Computed values

With r2SCAN+U, we obtain for CuBe2AlO4 (space group #164) a volume per atom of 8 Å3/atom.

With r2SCAN+rVV10, we obtain for K47Mg8Hg2I63 (space group #25) a volume per atom of 45 Å3/atom.

Calculations on Ta5Ge3 (space group #140) with DFT (r2SCAN) yield a (s11 + s12) at T = 0 K of 2.19 1/TPa, an elastic compliance S13 at 0 K of -0.75 1/TPa and an elastic compliance S33 at 0 K of 3.49 1/TPa.

Calculations on SnCO3 (space group #62) with r2SCAN + SOC yield a valence-band spin-splitting energy of 0.00 meV, a spin-splitting parameter α of the valence band of 0.00 eV Å, a conduction-electron spin splitting of 0.00 meV and a k-linear conduction-band spin-splitting coefficient of 0.00 eV Å.

With DFT (r2SCAN), we obtain for C36 Laves phase TiCo2 a Ti 3d partial density of states at the Fermi level per eV per Ti atom of 0.98 and a Co 3d partial density of states at the Fermi level per eV per Co atom of 0.77.

With DFT-PBEsol, we obtain for Sr4MgZnAl2In4 (space group #1) a theoretical E_gap of 0.0 eV.

With vdW-DF3-opt1, we obtain for PdNi2ZnCd2 (space group I4mm) a near-Fermi-level density of states (DOS, window half-width ≈ 0.4 eV) of 0.413 states/eV per atom.

With DFT (r2SCAN), we obtain for La2MnNi9 (space group Cmmm) an average Bader volume per La atom of 19.4 Å³, an average Bader volume per Mn atom of 12.9 Å³ and an average Bader volume per Ni atom of 13.4 Å³.

With r2SCAN+rVV10, we obtain for 121Sb Mössbauer spectroscopy of BaNiSb2 (space group #63) an average isomer shift relative to InSb of -0.26 mm/s.

Calculations on Ce2SCl4 (space group #15) with r2SCAN+U yield a μ0M of 0.13 T.

With MACE-MPA-0 (machine-learned potential), we obtain for neutral hydrogen at an interstitial site in PbCd5S2Se4 (space group #8) (36-site supercell, all Δμ = 0 relative to the elemental phases) a defect formation enthalpy ΔHf of 0.5 eV.

With DFT (r2SCAN), we obtain for SrAl2Si2 (space group P-3m1) a volume per atom of 23 Å3/atom.

With r2SCAN+U+rVV10, we obtain for KSrCoBr5 (space group #15) a potassium 3p occupation number per atom of 6.0, a K 3p-band center vs. VBM (occupied states) of -11.94 eV, a cobalt 3d occupation number per atom of 7.3, a Co 3d-band center vs. VBM (occupied states) of -3.05 eV, a bromine 4p occupation number per atom of 5.7 and a Br 4p-band center vs. VBM (occupied states) of -1.17 eV.

With DFT (r2SCAN), we obtain for V2CrPt8 (space group C2/m) a resistivity × MFP, worst axis of 29.9 ×10⁻¹⁶ Ω m².

Calculations on Ca4Zn3Si (space group #25) with DFT (r2SCAN) yield a Ca 3d partial density of states at the Fermi level per eV per Ca atom of 0.49, a Zn 3d partial density of states at the Fermi level per eV per Zn atom of 0.006 and a Si 3p partial density of states at the Fermi level per eV per Si atom of 0.37.

Calculations on Sc2Cr4Si3C3 (space group #15) with DFT (r2SCAN) yield a C46 of 0.2 GPa.

With r2SCAN with HSE06 band edges, we obtain for Ta vacancy in Ba2YTaO6 (space group Fm-3m) (in the growth that favours it most) (remark: The perfect crystal gains by a distortion that a defect or a carrier set off in another calculation, so it is probably unstable at 0 K, and these numbers are for the undistorted form) an E_form (EF at midgap) of 3.94 eV.

With Boltzmann equation in PET-MAD, on a structure that the potential relaxed and DFT didn't, we obtain for Y4C2F (space group R-3m) (temperature: 300) (remark: without scattering by electrons; metallic, and in good metals electrons carry most of the heat; the lattice part leaves out scattering by electrons, so may be too high) a MLIP-BTE ⟨κ_lat⟩ at 300 K of 4.13 W m-1 K-1, a MLIP-BTE lattice thermal conductivity κL in the best-conducting direction at 300 K of 5.35 W m-1 K-1, a smallest eigenvalue of κ_lat (ML potential, phonon BTE, T = 300 K) of 1.70 W m-1 K-1, a max/min LTC anisotropy at 300 K (MLIP-BTE) of 3.15, a mean phonon thermal conductivity κph at 300 K for isotopically pure material (Boltzmann transport, machine-learned force field) of 4.14 W m-1 K-1 and an a-axis lattice thermal conductivity at 300 K (BTE, machine-learned potential) of 5.35 W m-1 K-1.

Calculations on the (010) surface of SrCa2In2Ge (space group Cmcm) (ending in Sr over 2 Ca) with DFT (r2SCAN) yield a γ_surf of 0.4 J/m².

With DFT (r2SCAN), we obtain for RbZn4P3 (space group P4/mmm) (at 300 K) a cutoff frequency for 50% of the phonon heat transport in 100 nm grains of 58 cm^-1 and a cutoff frequency for 90% of the phonon heat transport in 100 nm grains of 156 cm^-1.

With r2SCAN+rVV10, we obtain for Pnma SrZnO2(101) on P-4m2 CdZnTe2(100) [zincblende (110)] an ideal work of separation of 0.589 J/m², a smallest cross-interface atomic separation of 1.95 Å and an interfacial dipole of -1.40 eV.

Calculations on ScVMn4 (space group #160) with DFT (r2SCAN) yield an interband part of Im ε(ω) at a photon energy of 0.5 eV of 34, an interband part of Im ε(ω) at a photon energy of 0.75 eV of 26, an interband part of Im ε(ω) at a photon energy of 1 eV of 29, an interband part of Im ε(ω) at a photon energy of 1.25 eV of 31, an interband part of Im ε(ω) at a photon energy of 1.5 eV of 30 and an interband part of Im ε(ω) at a photon energy of 2 eV of 27.

Calculations on U2Pu3NbN6 (space group #12) with DFT (r2SCAN) yield a theoretical E_gap of 0.0 eV.

Calculations on MoSeTe (space group #1) with rev-vdW-DF2 yield an E_f of -0.4 eV atom⁻¹.